{"formula": "ordered Rb0.5Li0.5CdBi", "sg": "P-3m1", "case": "temperature: 300", "xc": "PBEsol", "thermopower of the undoped material at room temperature agreed on by both scattering models [uV/K]": -55}